DFT results

Compound, Space group, Functional, Theoretical band gap [eV]
InAl2N3, P3m1, revPBE, 1.29
GeSi7, P3m1, DFT-HSE06, 0.94